DFT results

Within PBE, Al2 As1 Ga2 P3 (Cm) is found to have a conventional cell volume of 344.4 Å³ and a number of formula units Z of 2.